Calculations on hexagonal SmNiP (P63/mmc) with r²SCAN yield a ρ_ph(300 K) along the best-conducting direction (r2SCAN) of 33.46 μΩ-cm.